Calculated properties

compound & symmetry & case & method & remark & result & measured \\
\hline
ordered AlAs0.5Sb0.5 & P-4m2 & - & r2SCAN & - & ΔHf -0.4 eV per atom & - \\
Y8P3I8 & R-3m & - & r²SCAN+rVV10 & - & net spin moment 0.0 μB/atom & - \\
CuFeO2 & Pna21 & - & r2SCAN & - & density 5.44 g cm⁻³; E_coh per atom 4.71 eV per atom & CuFeO2 (delafossite, R-3m): density = 5.52 g/cm³ (calculated from cell of artificial material, X-ray density) \\
As3Cs2KZn3 & P6_3/mcm & - & r2SCAN & - & density 4.53 g cm⁻³; energy relative to competing phases 20 meV atom⁻¹; E_coh per atom 2.25 eV per atom & - \\
Hf2N2O & Iba2 & - & r2SCAN & - & ΔHf -2.5 eV per atom & - \\
L12 FeNi3 & - & double counting: fixed, kelvin: 600 & PBEsol+DMFT at 600 K with a fixed double counting & - & DMFT magnetic-ion character of the band-edge states (lesser of the two edge values, 0 if there is no gap or a broad band defines it) 0.0 % & - \\
Al2NbTi & I4/mmm & - & r2SCAN & - & ΔHf -0.4 eV per atom & - \\
cobalt aluminide (CoAl) & Pm-3m & on the lattice of IrAl & PBEsol & - & net spin moment 0.0 μB/atom & - \\
Bi4Ni4ScY3 & P-43m & - & PBEsol & - & density 9.011 g cm⁻³; nearest-neighbor distance averaged over all atoms 2.725 Å; a-axis length 6.339 Å; average nearest-neighbor distance around Y (CN = 4) 2.766 Å; average nearest-neighbor distance around Sc (CN = 4) 2.683 Å & - \\
ordered RbNa0.5Li0.5O & P4/nmm & - & r2SCAN & - & ΔHf -1.3 eV per atom & - \\
BGaInP3 & P3m1 & - & PET-OMat-S (machine-learned potential) & - & minimum optical phonon frequency ω_min at the Γ point (imaginary modes negative) 59.75 cm^-1; Tr(κL)/3 at 300 K 7.190 W/(m·K); lattice contribution to the thermal conductivity normal to the c axis at 300 K 6.961 W/(m·K); c-axis κ_lat at 300 K 7.650 W/(m·K); mean κ_lat of the monoisotopic crystal at T = 300 K 7.240 W/(m·K) & - \\
AlBi2FeO6 & C2/m & at 4 GPa & PBEsol & doubtful & net spin moment 0.2 μB/atom & - \\
Fe2Na4O5 & P-1 & - & r2SCAN & - & density 3.02 g cm⁻³; energy relative to competing phases 64 meV atom⁻¹; E_coh per atom 4.18 eV per atom & - \\
BiIn2 & Fm-3m & on the lattice of AuIn2 & MS2 & - & mean carrier speed at the Fermi energy 8.252 10⁵ m/s & - \\
AgP2S6V & P2/c & - & r2SCAN & - & net spin moment 0.0 μB/atom & - \\
Cd2Cl2Se & P-3m1 & - & r²SCAN+D4, averaged at 300 K & - & ⟨mh*⟩ 1.31 mₑ & - \\
Ru2TaTi & P4/mmm & - & MACE-MPA-0 (machine-learned potential) & - & second-order elastic constant C44 66.96 GPa; ν (Hill average) 0.380; longitudinal sound velocity vl (polycrystalline) 5.068 km/s; transverse sound velocity vt of the polycrystalline aggregate 2.231 km/s; ΘD (elastic) 303.0 K & - \\
GaSbO4 & I41md & - & HSE06 & - & ΔHf -1.6 eV per atom & - \\
SSeSi & I2_12_12_1 & - & r²SCAN+rVV10 & - & net spin moment 0.0 μB/atom & - \\
BCoNb & Pnma & - & r2SCAN & the magnetic order is undecided & largest local moment 0.33 Bohr magnetons; spontaneous magnetization 0.13 T; magnitude of the spin polarisation P at the Fermi energy 12 %; FM stabilisation energy against the most favourable competing order 1 meV per magnetic atom & - \\
Ni4Se2Si & P2_1/m & - & r²SCAN+rVV10 & the magnetic order is undecided & net spin moment 0.0 μB/atom & - \\
HfBe & Cmmm & - & LDA & - & density of states within about 0.4 eV of the Fermi energy 0.324 states/eV per atom & - \\
NbAl2B6 & P6/mmm & - & PBEsol & - & net spin moment 0.0 μB/atom & - \\
GeHfNi & F-43m & - & PET-OMat-S (machine-learned potential) & - & longitudinal sound velocity vl (polycrystalline) 4.970 km/s; transverse sound velocity vt of the polycrystalline aggregate 2.864 km/s; ΘD (elastic) 370.8 K & - \\
Te6TlY2 & I4/mmm & - & r2SCAN & - & energy width of the hyperbolic regime 1.73 eV; chroma in the L*a*b* color space 22; L* colour parameter 66; CIELAB red–green component 22; b* color value (+ yellow, − blue) 1; minimum plasma frequency over polarization directions 0.24 eV & - \\
K2Te3Zr & Cmc2_1 & - & r²SCAN+rVV10 & - & density 3.90 g cm⁻³; E_coh per atom 3.73 eV per atom & - \\
Mg2WGeO6 & R3 & - & r2SCAN & - & calculated lowest direct bandgap 2.161 eV & - \\
BaK2O7Ta2 & I4/mmm & - & r2SCAN & without LO-TO splitting & highest-frequency Γ mode without LO–TO splitting 818 cm^-1 & - \\
LiNi2Al3 & P-3m1 & - & r2SCAN & - & ΔHf -0.5 eV per atom & - \\
AlGa2Sb3 & Imm2 & - & LDA & - & calculated lowest direct bandgap 0.339 eV & - \\
ordered K1.5Li0.5Ti2O5 & Cm & - & r²SCAN+rVV10 & - & net spin moment 0.0 μB/atom & - \\
cesium hexachloroantimonate (CsSbCl6) & C2/c & - & r²SCAN+rVV10 & - & ΔHf -1.4 eV per atom & - \\